compound & space group & case & method & result \\
\hline
SbO(AsO4) & C2/c & - & DFT-r2SCAN & ρ 4.89 g/cm3; energy above the convex hull of competing phases 9 meV atom⁻¹; E$_{coh}$ 4.18 eV atom⁻¹ \\
BaCrV$_2$O$_8$ & No. 164 & - & r2SCAN+U & average net Bader charge per Ba atom 1.69 e; average net Bader charge per Cr atom 2.19 e; average net Bader charge per V atom 2.28 e; average net Bader charge per O atom -1.06 e \\
Rb$_2$Sb$_2$Se$_3$S & No. 1 & - & r2SCAN+rVV10 & bulk modulus 16 GPa \\
Na3Tl2NiO6 & C2/m & - & r2SCAN+U & Ni spin moment magnitude (with SOC) 1.07 μB \\
Nb$_6$IrGa & No. 200 & - & DFT-r2SCAN & CIELAB lightness L* 84; CIELAB a* (+ red, − green) 2; b* (CIELAB color) 3; C*$_{ab}$ 3 \\
Co$_3$Al$_2$Sn$_2$ & No. 71 & - & PBEsol+DMFT at 600 K with a fixed double counting & minimum of the magnetic-ion character at the VBM and at the CBM (DMFT, 0 if gapless or if the gap is set by a wide band) 0.00 % \\
NaCrGe2O6 & C2/c & - & r2SCAN+U & effective density of states at the valence band edge at 300 K 3.3e+20 cm^-3; valence-band separation E$_{v1}$ − E$_{v2}$ within the VBM spin channel 0.02 eV; ΔE to VB top of opposite spin 0.94 eV \\
CuAu (011) surface & No. 74 & - & RPBE & surface energy per unit area 0.91 J/m² \\
Ba$_4$Sr$_3$ & No. 191 & - & DFT-r2SCAN & volume magnetization μ$_{0M}$ 0.021 T; spin polarization at E$_F$ -22 % \\
GaSe$_2$ & No. 1 & iodine substituting for selenium (ISe), 1a site at (0.4, 0.49, 0.43) & r2SCAN+rVV10 with HSE06 band edges & full width at half maximum of the emission band at 300 K for electron capture at charge +1 0.38 eV \\
Fe8Sn & I4/mmm & - & DFT-r2SCAN & unscreened Drude ħω_p 5.26 eV; minimum principal-axis bare plasma energy ħω_p,min 5.11 eV; energy of the lowest-lying plasmon 17.22 eV; negative of the ratio of the real to the imaginary part of the permittivity at 633 nm 0.22; solar absorptivity of the opaque material 36 %; luminous transmittance T$_{lum}$ for a 10 nm thin film 27 % \\
LaYO$_3$ (lanthanum yttriate) & No. 11 & - & DFT-r2SCAN & energy separation between the two highest valence bands 0.01 eV \\